DFT results

crystal & symmetry & case & method & remark & result \\
\hline
BaPtAs$_{2}$O$_{8}$ & #147 & at 300 K & r2SCAN & - & median phonon mean free path for heat conduction 15 nm; median group velocity of heat-carrying phonons 2.3 km s⁻¹; τ$_{median}$ of heat-conducting phonons 6.2 ps \\
Rh5AuAl4 & P4/mmm & - & r2SCAN & - & bulk modulus B$_{0}$ 206 GPa \\
RuGaCl6 & R-3 & -3% biaxial strain in the (0001) plane & PBEsol & - & net spin moment 0.12 μB/atom \\
melt-quenched amorphous Ge–Sb–Te–Se (20 at.% Ge, 38 at.% Sb, 23 at.% Te and 19 at.% Se) & - & - & r2SCAN+rVV10 & a learned potential made the glass; this method failed its lab check; its conductivities tend to be low & harmonic Allen-Feldman heat conductivity at 300 K 0.157 W m-1 K-1; thermal diffusivity at 300 K 0.122 mm²/s \\
ScGeSbO$_{6}$ & #102 & - & r2SCAN & - & shear modulus 114 GPa; modulus of elasticity 292 GPa; Poisson's ratio σ 0.27; density 5.67 g/cm^3; bulk modulus B 212 GPa; universal elastic anisotropy (A$_{U}$) 1.1 \\
eta-carbide-type Pt$_{2}$Zr$_{4}$O & - & - & r2SCAN & - & interband contribution to ε$_{2}$ at 0.5 eV 56; interband contribution to ε$_{2}$ at 0.75 eV 37; interband contribution to ε$_{2}$ at 1 eV 32; interband contribution to ε$_{2}$ at 1.25 eV 28; interband contribution to ε$_{2}$ at 1.5 eV 25; interband contribution to ε$_{2}$ at 2 eV 19 \\
Zn$_{2}$Mg$_{4}$La & #65 & - & r2SCAN & - & Zn NQCC (absolute value) 3.83 MHz; max. NQR freq. (Zn) 1.09 MHz \\
film of R$\bar{3}$m KDyS$_{2}$(10$\bar{1}$4) on F$\bar{4}$3m NdPdBi(110) & - & - & r2SCAN+rVV10 & - & separation work 0.71 J/m^2; smallest cross-interface atomic separation 2.75 Å; interfacial dipole shift -0.86 eV \\